At the r2SCAN+SOC level, Li3BiS4 (space group I-42m, no. 121) shows a formation energy of -0.8 eV per atom.
At the DFT-PBEsol level, Ti6NO (space group R-3, no. 148) shows a formation energy of -1.3 eV per atom.
According to DFT-r2SCAN, Nb6Co16Ge7 (space group Fm-3m) has a formation energy of -0.2 eV per atom.
At the DFT-r2SCAN level, V6CrFe5 (space group Immm, no. 71) shows a formation energy of -0.1 eV per atom.
According to r2SCAN+U, Na5CoO4 (space group Pbca, no. 61) has a formation energy of -1.5 eV per atom.
According to rev-vdW-DF2, FrAgCuPo2 (space group I-4m2, no. 119) (remark: doubtful: it includes the strain energy of another functional's geometry) has a formation energy of -0.2 eV per atom.
At the DFT-HSE06 level, CsCuZrS3 (space group Cmcm) shows a formation energy of -1.4 eV per atom.
According to r2SCAN+U, KSr7Cu4(AsO4)7(SO4) (space group Pm, no. 6) has a formation energy of -2.1 eV per atom.
According to DFT-r2SCAN, Sr3Ca2Pt2 (space group C2/m, no. 12) has a formation energy of -0.6 eV per atom.
At the DFT-r2SCAN level, LaRu (space group Pnma) shows a formation energy of -0.2 eV per atom.
According to rVV10, aluminum bromide (space group P2_1/c, no. 14) has a formation energy of -1.1 eV per atom. In the lab, it shows a formation enthalpy of -511 kJ/mol (298 K).
According to DFT-r2SCAN, Sr3Mg4Si4 (space group Immm, no. 71) has a formation energy of -0.4 eV per atom.
According to DFT-r2SCAN, MgNb2MoB4 (space group P3m1, no. 156) has a formation energy of -0.5 eV per atom.
At the SevenNet-l3i5 (machine-learned potential) level, Tl2Ti2O7 (space group C2/m, no. 12) shows a formation energy of -1.9 eV per atom.
According to HSE06+D3, SrPo (space group Fm-3m) has a formation energy of -1.7 eV per atom.
According to r2SCAN+U, Cs3MoF6 (space group Fm-3m, no. 225) has a formation energy of -3.0 eV per atom.